First-principles data

Crystal  Symmetry  Functional  Electron band mass [mₑ]
tetragonal ZnYAsO  P4/nmm  HSE06  0.29
monoclinic CeLa₂Rb₃Te₆  C2/m  r2SCAN+rVV10  20.00
orthorhombic C₂H₆AlBr₃Te  Pbcm  r2SCAN+rVV10  0.84
orthorhombic NiMg₂S₄  Cmmm  r2SCAN  0.41